Computed values

MoSi3N4F4 (R3m, no. 160) was studied in r2SCAN+rVV10, where its total spin moment equals 0.00 μB per formula unit.
NiCoMnF6 (P-31c) was studied in r2SCAN+U, where its total spin moment equals 6.00 μB per formula unit.
CaCoC2 (Cmcm, no. 63) was studied in DFT (r2SCAN) (remark: the magnetic order is undecided), where its total spin moment equals 0.82 μB per formula unit.
Ti7Pt3 (C2/m, no. 12) was studied in DFT (r2SCAN), where its total spin moment equals 0.00 μB per formula unit.
Ca2CoFeO6 (P2_1/c, no. 14) was studied in r2SCAN+U, where its total spin moment equals 7.0 μB per formula unit.
In2PS (P4/mmm, no. 123) was studied in DFT (r2SCAN), where its total spin moment equals 0.00 μB per formula unit.
Within r2SCANh, LaY3H6 (R-3m, no. 166) is found to have a total spin moment of 0.00 μB per formula unit.
KTlSiSe3 (C2/m, no. 12) was studied in r2SCAN+rVV10, where its total spin moment equals 0.00 μB per formula unit.
Sr4Sb6O19 (I23, no. 197) was studied in DFT (r2SCAN), where its total spin moment equals 0.00 μB per formula unit.
Within DFT (r2SCAN), Hf2TlC (R-3m, no. 166) is found to have a total spin moment of 0.00 μB per formula unit.
Within DFT (PBEsol), PdPtBe2 (I4/mmm, no. 139) is found to have a total spin moment of 0.00 μB per formula unit.
TaFeTe2 (P3m1, no. 156) was studied in optB86b-vdW (remark: another spin order may be lower), where its total spin moment equals 0.78 μB per formula unit.